Simulation summary

According to r²SCAN, BaSrTi2O6 [P4/mmm] has a volume of the conventional unit cell of 123.4 Å³ and a number of atoms in the cell of 10. According to r²SCAN, Ba2SrMg2P4 [C2/m] has a volume of the conventional unit cell of 476.6 Å³ and a number of formula units Z of 2. At the SevenNet-0 (machine-learned potential) level, TlScF6 [R-3] (remark: doubtful: it relaxed to a cell whose proportions differ from the given one's by over 8%) shows a volume of the conventional unit cell (hexagonal axes, Z = 3) of 438.3 Å³. According to r2SCAN+rVV10, MoRu4Co [R3] has a volume of the conventional unit cell (hexagonal axes, 18 atoms) of 237.7 Å³ and a volume per atom of 13.21 Å³. According to GGA-PBEsol, MgSnZn4O6 [P3] has a volume of the conventional unit cell (Z = 1) of 154.5 Å³. At the EAM (force field) level, Fe2PtPd [Cmmm] shows a volume of the conventional unit cell (Z = 2) of 103.8 Å³. According to HSEsol, AgMg2InTe4 [I-4] has a volume of the conventional unit cell of 529.4 Å³, a number of atoms in the cell of 16 and a volume per atom of 33.09 Å³. According to PET-OMat-S (machine-learned potential), NaScO2 [I-42d] has a volume of the conventional unit cell of 250.7 Å³ and a number of formula units Z of 4. At the GGA-PBEsol level, Co2SiGe2 [P-3m1] shows a volume of the conventional unit cell of 64.14 Å³ and a number of atoms in the cell of 5. At the r²SCAN level, CaPt3O7 [R-3] shows a volume of the conventional unit cell (hexagonal axes) of 891.0 Å³ and a number of atoms in the cell of 66. At the r²SCAN level, HfW2O6 [P21/c] shows a volume of the conventional unit cell (54 atoms) of 615.1 Å³. According to r²SCAN, Ag14InAl [Amm2] has a volume of the conventional unit cell of 558.4 Å³ and a number of atoms in the cell of 32. At the r2SCAN+rVV10 level, bowieite (Rh2S3) shows a volume of the conventional unit cell (Z = 4) of 312.2 Å³. At the SevenNet-0 (machine-learned potential) level, TlSiO3 [P-31m] shows a volume of the conventional unit cell (Z = 2) of 153.0 Å³. According to GGA-PBE, IrPb2 [I4/mmm] has a volume of the conventional unit cell of 150.1 Å³ and a number of atoms in the cell of 6. According to GGA-PBEsol, Ba2Mn3O5 [Immm] has a volume of the conventional unit cell (20 atoms) of 283.4 Å³ and a volume per atom of 14.17 Å³. According to r²SCAN, Ta2Al4C5 [R-3m] has a volume of the conventional unit cell (hexagonal axes) of 369.3 Å³, a number of formula units Z of 3 and a volume per atom of 11.19 Å³. At the HSE level, Sr2NiH5 [Pmn21] shows a volume of the conventional unit cell (Z = 2) of 206.6 Å³. According to GGA-PBEsol, CaInI3 [R3m] has a volume of the conventional unit cell (hexagonal axes, 15 atoms) of 683.1 Å³ and a volume per atom of 45.54 Å³. At the r2SCAN+rVV10 level, A7 P [R-3m] shows a volume of the conventional unit cell (hexagonal axes, 6 atoms) of 94.68 Å³. At the r²SCAN level, Ba2FeCu3As4 [P42/mcm] shows a volume of the conventional unit cell of 424.2 Å³ and a number of atoms in the cell of 20. According to MACE-MPA-0 (machine-learned potential), Sr3Zr2SnO9 [Cmmm] has a volume of the conventional unit cell of 433.9 Å³ and a number of formula units Z of 2. According to HSE, hexagonal ZrO [P-62m] has a volume of the conventional unit cell of 76.14 Å³ and a number of formula units Z of 3. At the r²SCAN level, CdMgSTe [Pmm2] shows a volume of the conventional unit cell of 115.4 Å³ and a number of formula units Z of 1. At the r²SCAN level, SrScAu2Zn2 [C2/m] shows a volume of the conventional unit cell of 258.2 Å³, a number of atoms in the cell of 12 and a volume per atom of 21.51 Å³. At the r2SCAN+rVV10 level, Cd2Sn2As3P [C2] shows a volume of the conventional unit cell of 435.7 Å³, a number of atoms in the cell of 16 and a volume per atom of 27.23 Å³. At the GGA-PBEsol level, MnCoFe4O8 [F-43m] shows a volume of the conventional unit cell (Z = 4) of 527.0 Å³. According to r²SCAN, Mg3Ga2Se6 [R3] has a volume of the conventional unit cell (hexagonal axes, 33 atoms) of 875.8 Å³ and a volume per atom of 26.54 Å³. At the HSE06+D3 level, MoTeBr [P-1] shows a volume of the conventional unit cell of 277.4 Å³, a number of atoms in the cell of 12 and a volume per atom of 23.12 Å³. At the GGA-PBEsol level, BaPtGe2 [R-3m] shows a volume of the conventional unit cell (hexagonal axes, 12 atoms) of 275.8 Å³. At the PET-OMat-S (machine-learned potential) level, Hf3PdAg2 [P4/mmm] (remark: doubtful: it relaxed to a cell whose proportions differ from the given one's by over 8%) shows a volume of the conventional unit cell (6 atoms) of 116.0 Å³. At the HSE level, Zn4SeSPo2 [I-4] shows a volume of the conventional unit cell of 420.3 Å³ and a number of formula units Z of 2.